First-principles data

Task: estimate the MACE-MPA-0 (machine-learned potential) result for PuSi$_{3}$ (space group #123).
Answer: volume of the conventional unit cell (4 atoms) 65.42 Å³

Q: What does r²SCAN+rVV10 give for Rb$_{2}$AuBi (space group #63)?
A: The volume of the conventional unit cell (16 atoms) is 610.6 Å³ and the volume per atom is 38.16 Å³.

Task: estimate the DFT-r2SCAN result for Ca$_{2}$SnGeN$_{4}$ (space group #31).
Answer: volume of the conventional unit cell 242.9 Å³ and number of formula units Z 2

Task: estimate the DFT-PBEsol result for cubic Rb$_{2}$Te.
Answer: volume of the conventional unit cell (12 atoms) 599.2 Å³

Task: estimate the DFT-PBEsol result for RuCoNi$_{2}$ (space group #187).
Answer: volume of the conventional unit cell 45.33 Å³, number of formula units Z 1 and volume per atom 11.33 Å³

Task: estimate the vdW-DF3-opt2 result for L12 ZrAl3 (space group Pm-3m).
Answer: volume of the conventional unit cell 68.87 Å³ and number of atoms in the cell 4

Task: estimate the PET-OMat-S (machine-learned potential) result for ordered Si$_{0.5}$Sn$_{0.5}$ (space group #199).
Answer: volume of the conventional unit cell 390.8 Å³ and number of atoms in the cell 16

Q: What does DFT-PBE give for SiH2 (space group Cmcm)?
A: The volume of the conventional unit cell (Z = 4) is 248.3 Å³.

Q: What does PET-MAD-S 1.6 (machine-learned potential) give for ZnTe (space group F-43m)?
A: The volume of the conventional unit cell (Z = 4) is 228.2 Å³.

Task: estimate the PBE+U result for Na$_{4}$Co$_{3}$O$_{6}$ (space group #8).
Answer: volume of the conventional unit cell (52 atoms) 753.5 Å³

Q: What does BEEF-vdW give for Pt$_{4}$Ag$_{2}$InGa (space group #123)?
A: The volume of the conventional unit cell is 271.0 Å³ and the number of formula units Z is 2.

Task: estimate the PBE+D3(BJ) result for BiSbTe$_{3}$ (space group #12).
Answer: volume of the conventional unit cell 651.3 Å³, number of formula units Z 4 and volume per atom 32.56 Å³

Q: What does DFT-r2SCAN give for PdNi4Ag (space group F-43m) (remark: doubtful: a missing or small moment may come from starting with too little spin, or none)?
A: The volume of the conventional unit cell (24 atoms) is 295.2 Å³.

Q: What does r²SCAN+rVV10 give for SrNb$_{6}$O$_{16}$ (space group #38)?
A: The volume of the conventional unit cell is 589.7 Å³ and the number of formula units Z is 2.

Q: What does DFT-PBEsol give for Na4AlInI6 (space group C2/m) (remark: doubtful: it relaxed to a cell whose proportions differ from the given one's by over 8%)?
A: The volume of the conventional unit cell (24 atoms) is 827.3 Å³.

Q: What does MACE-MPA-0 (machine-learned potential) give for Th2PdAu3 (space group P-6m2)?
A: The volume of the conventional unit cell (Z = 1) is 136.1 Å³ and the volume per atom is 22.68 Å³.